Simulation summary

| compound | method | surface energy by the RPA [J/m²] |
|---|---|---|
| delta-U2Ti | RPA on RPBE's orbitals, for r²SCAN's lowest face | 2.19 |